When Sc₃Ru₂NiSn₃ intermetallic in #189 is calculated with PET-OMat-S (machine-learned potential), the volume of the conventional unit cell is 166.2 Å³ and the number of atoms in the cell is 9.

When PtAu₂Zn intermetallic in #99 is calculated with DFT (PBEsol), the cell volume V (4 atoms) is 62.16 Å³ and the volume per atom is 15.54 Å³.